Calculated properties

Q: What does r²SCAN+rVV10 give for Si$_{0.57}$B$_{0.24}$Al$_{0.19}$O$_{1.785}$ glass (remark: a learned potential made the glass; the cells have voids)?
A: The Cahill–Pohl κ$_{min}$ at 300 K is 1.1 W/mK, the high-T Cahill-Watson-Pohl minimum thermal conductivity is 1.2 W/mK, the longitudinal acoustic (LA) sound velocity v$_{LA}$ is 5.81 km/s and the transverse sound velocity v$_t$ is 3.45 km/s.

Q: What does r²SCAN+rVV10 give for Zr5ZnSb2 (Pnma)?
A: The heat of formation is -0.65 eV atom⁻¹.